| formula | symmetry | case | method | result |
|---|---|---|---|---|
| ThCo2H6 | P6/mmm | - | r2SCAN | average volume per atom 8.0 Å3/atom |
| Na6MnI2Br6 | Fm-3m | - | r2SCAN+U+rVV10 | zz component of the Na electric-field-gradient tensor in its principal axis system 0.34 ×10²¹ V/m²; η of the EFG at Na 0.79; absolute value of eQV_zz/h at the sodium nucleus 0.862 MHz; frequency of the uppermost Na NQR line 0.474 MHz; zz component of the Mn electric-field-gradient tensor in its principal axis system 0.00 ×10²¹ V/m²; zz component of the I electric-field-gradient tensor in its principal axis system 0.00 ×10²¹ V/m² |
| BaCe2Si2S8 | Cc | - | r2SCAN+rVV10 | E_above_hull 0.0 meV/atom; cohesive energy 5.22 eV/atom; D_calc 3.74 g cm⁻³ |
| Ag4Ga | Fdd2 | - | r2SCAN | mean Ag Bader volume 17.5 Å^3; mean Ga Bader volume 15.5 Å^3 |
| Ca2ZnSn | Fm-3m | - | r2SCAN | calcium 3d density of states at the Fermi energy per eV per calcium atom 0.21; zinc 3d density of states at the Fermi energy per eV per zinc atom 0.001; tin 5s density of states at the Fermi energy per eV per tin atom 0.004; tin 5p density of states at the Fermi energy per eV per tin atom 0.060 |
| Sc3Ni2Si4 | C2/m | - | r2SCAN | mean Sc Bader volume 10.9 Å^3; mean Ni Bader volume 14.6 Å^3; mean Si Bader volume 19.3 Å^3 |
| Ta7Cr6 | R-3m | - | r2SCAN | D_calc 13.23 g cm⁻³; E_compound − E_competing phases 84 meV/atom; cohesive energy 5.82 eV/atom; density of states at the Fermi level 0.84 per eV per atom |
| Ti2Cu | Cmcm | - | r2SCAN | mean Ti Bader volume 14.1 Å^3; mean Cu Bader volume 17.2 Å^3 |
| AcCmN2 | R-3m | - | HSE06 | calculated E_gap 0.00 eV |
| Ti2Ni-type Hf2Co | - | - | r2SCAN | K0 142 GPa |
| BaPt4In4 | P4_2/nmc | - | r2SCAN | CIE 1976 lightness 82; CIELAB a* (+ red, − green) 0.00; CIE b* 8; colour coordinate C* (CIELAB) 8 |
| Sr2MnWO6 | C2/m | - | r2SCAN+U | unsigned on-site spin magnetic moment (Mn, w/ SOC) 4.19 μB |
| Co3Pd | Pmmn | lattice parameters set to Co3Ni values | r2SCAN | net magnetic moment μ 1.42 μB/atom |
| LiCaNb2O6F | I-4m2 | - | r2SCAN | nearest-neighbour Nb–O distance 1.77 angstrom; nearest-neighbour Li–O distance 2.11 angstrom; nearest-neighbour Nb–F distance 2.31 angstrom; nearest-neighbour Ca–O distance 2.59 angstrom |
| Ce4ON3 | Cmmm | - | r2SCAN | Drude plasma frequency 3.26 eV; square root of the mean-square Fermi velocity 3.69 ×10⁵ m/s; ρλ 21.3 ×10⁻¹⁶ Ω m²; lowest Drude plasma frequency 3.18 eV; largest principal plasma frequency 3.42 eV; ρλ along the most favorable axis 19.5 ×10⁻¹⁶ Ω m² |
| In0.5625Ga0.4375As/Al0.5625Ga0.4375As0.4375Sb0.5625 on InP(001) | - | - | HSE06 + spin-orbit coupling | electron barrier from In0.5625Ga0.4375As into Al0.5625Ga0.4375As0.4375Sb0.5625 1.06 eV; hole barrier from In0.5625Ga0.4375As into Al0.5625Ga0.4375As0.4375Sb0.5625 -0.208 eV; calculated band gap of In0.5625Ga0.4375As 0.601 eV; calculated band gap of Al0.5625Ga0.4375As0.4375Sb0.5625 1.45 eV |